Simulation summary

Zr₃GeC (Cmcm)
functional: DFT (r2SCAN)
CIELAB lightness L*: 72
CIE 1976 a* coordinate: -1
CIELAB b*: 1
colour coordinate C* (CIELAB): 1

ScAg8Zn4 (I4/mmm)
functional: DFT (r2SCAN)
electric field gradient Vzz at Sc: 0.20 ×10²¹ V/m²
asymmetry parameter η of the Sc EFG tensor: 0.00
Sc quadrupolar coupling magnitude: 1.08 MHz
max. NQR freq. (Sc): 0.231 MHz
electric field gradient Vzz at Zn: -2.26 ×10²¹ V/m²
asymmetry parameter η of the Zn EFG tensor: 0.14

WPd2Au (P4/mmm)
functional: DFT (r2SCAN)
Re εr at 633 nm wavelength: -7.0
Im(ε) at 633 nm: 20

HoMgSn (I4/mmm)
functional: DFT (r2SCAN)
elastic shear modulus: 42.8 GPa
E-modulus: 105 GPa
Poisson ratio: 0.22
ρ_calc: 6.79 g/cm3
bulk modulus B: 63.0 GPa
A^U: 0.63